{"formula": "TlCuThTe3", "sg": "Cmcm", "xc": "r2SCAN+rVV10 shifted to the HSE06 gap", "RI at 589 nm (along a)": 3.87, "refractive index along the b axis at 589 nm": 3.57, "refractive index nc at 589 nm": 3.80}
{"formula": "hexagonal lanthana", "sg": "P-3m1", "case": "O_i-Al_La pair", "xc": "HSE06", "pair binding energy ((Al_La-O_i)^{•} from Al_La^{•} + O_i^{×}, energy released on pairing) [eV]": 0.32, "pair binding energy ((Al_La-O_i)^{×} from Al_La^{×} + O_i^{×}, energy released on pairing) [eV]": -0.06, "pair binding energy ((Al_La-O_i)′′ from Al_La^{×} + O_i′′, energy released on pairing) [eV]": 0.54}
{"formula": "a-Si0.9Y0.1OxNy (N/(N+O) = 0.08)", "xc": "a learned potential", "ρ [g/cm^3]": 2.565, "atomic number density ρ0 [atoms/nm³]": 69.569, "mean coordination number (CN) of cations": 4.184}
{"formula": "ZrMo", "sg": "P4/nmm", "xc": "r2SCAN", "unscreened free-carrier plasma energy ħω_p [eV]": 5.23, "lowest bare plasma energy over all polarisations [eV]": 4.40, "ħω of the lowest plasmon [eV]": 12.64, "solar-weighted absorptance of an optically thick sample [%]": 36, "luminous transmittance of a 10 nm thick film [%]": 15, "width of the energy range where the principal components of Re ε differ in sign [eV]": 0.00}